VASP (PBE) gives NV⁻ in diamond with side Si at (+0.1, +0.1, −2)% strain a zero-field splitting D of 3006 MHz, a rhombic splitting E of 412 MHz and a contact coupling a of ¹³C at C1 of 108 MHz.